DFT results

Calculations on BaCaHgP2 (barium calcium mercury phosphide) (Cmc2_1) with HSE06 yield a calculated VBM–CBM gap of 1.18 eV.
Calculations on Pt12AgSb3 (platinum silver antimonide) (P4/mmm) with r2SCAN yield a calculated VBM–CBM gap of 0.00 eV.